orthorhombic HfGe<sub>3</sub>O<sub>8</sub> in Immm by DFT (PBE) → unit cell volume (24 atoms) 253.6 Å³
Au4PbBi in F-43m by MACE-MPA-0 (machine-learned potential) → unit cell volume (24 atoms) 538.7 Å³
Co3Ni2Rh6Be2Al3 in P4/mmm by DFT (PBEsol) → unit cell volume (Z = 1) 187.4 Å³
BaAgBiS3 in P2_1/m by r2SCAN+D3(BJ)-ATM → unit cell volume (12 atoms) 311.6 Å³, volume per atom 25.96 Å³
tetragonal ScB<sub>3</sub>N<sub>4</sub> in P-4m2 by hybrid DFT (HSE06) → unit cell volume 60.06 Å³, number of atoms in the cell 8, volume per atom 7.507 Å³
monoclinic Y<sub>2</sub>NO in C2/m by BLYP → unit cell volume 119.6 Å³, number of formula units Z 2
Cd3 Pb1 S1 Se2 Te1 in Cm by DFT (PBEsol) → unit cell volume 471.2 Å³, number of atoms in the cell 16
Au in Fm-3m by PET-OMAD-S (machine-learned potential) → unit cell volume 67.75 Å³, number of atoms in the cell 4